First-principles data

| crystal | space group | theory | interband ε_2 at 3 eV | interband ε_2 at 5 eV |
|---|---|---|---|---|
| Sc2HfGa9 | P4/mmm, tetragonal | DFT (r2SCAN) | 16 | 12 |